Calculated properties

| Compound | Symmetry | System | Theory | Work function [eV] |
|---|---|---|---|---|
| Ta₂CoB₂(011) surface | No. 71 | - | r2SCAN | 3.82 |
| Zr₄CoGa(101) surface | No. 124 | film thickness 8.3 Å | LDA | 3.85 |